Calculated properties

Compound	Space group	Functional	Result
antimony trisulfide (Sb2S3)	C2/m	PET-OMat-S+D3(BJ) (machine-learned potential)	cell volume V 478.0 Å³; number of atoms in the cell 20
Ca2MgS3	P-3m1	PET-OMAD-S (machine-learned potential)	cell volume V 123.5 Å³; number of atoms in the cell 6
Mg2SeTe	I-42d	PBEsol	cell volume V (16 atoms) 472.6 Å³; volume per atom 29.54 Å³
Cl2 Cs1 Rb1	P-3m1	PBEsol	cell volume V 150.5 Å³; number of formula units Z 1; volume per atom 37.62 Å³